Computed values

BaSr<sub>2</sub>In<sub>2</sub>O<sub>6</sub> in #107 by r2SCAN (remark: has imaginary modes) -> electronic dielectric constant 4.03, refractive index n 2.01, birefringence Δn 0.069, normal-incidence reflectance below the band gap 0.112, high-frequency polarizability α<sub>∞</sub> 21.3 Å³ per formula unit, highest LO frequency of the IR-active modes 660 cm^-1
PrTaO<sub>4</sub> in #14 by r2SCAN -> electronic dielectric constant 4.67, refractive index n 2.16, birefringence Δn 0.046, normal-incidence reflectance below the band gap 0.135, high-frequency polarizability α<sub>∞</sub> 10.6 Å³ per formula unit
AgInSe2 in I-42d by r2SCAN (remark: a coarse k-mesh leaves it low) -> electronic dielectric constant 7.8; vs experiment: electronic permittivity = 7.2 (chalcopyrite)
Rb<sub>2</sub>TeS<sub>4</sub> in #12 by r2SCANh -> electronic dielectric constant 5.24, lowest zone-center optical phonon frequency 44 cm^-1, frequency of the highest optical mode at the Γ point (LO–TO splitting included) 495 cm^-1